Computed values

Formula & Symmetry & Method & Absorption threshold for vertical transitions at α = 1 μm⁻¹ [eV] & Calculated E_onset − E_g [eV] & Absorption threshold for vertical transitions at α = 10 μm⁻¹ [eV] & Direct optical absorption coefficient α at λ = 589 nm [per μm] & Ideal solar cell efficiency for a 0.5 μm thick absorber with direct absorption only [%] \\
\hline
F3 Fe1 In1 & I4/mcm, #140 & r²SCAN+U shifted to the HSE06 gap & 3.74 & 0.92 & 4.08 & 0.00 & 0.4 \\